When InNi5Si in P4/mmm, tetragonal is calculated with DFT (r2SCAN), the energy above hull is 109 meV/atom, the cohesive energy is 4.54 eV/atom, the states at Fermi level is 0.70 per eV per atom, the unenhanced Sommerfeld coefficient is 11.55 mJ/(mol K²) and the density is 8.35 g/cm³.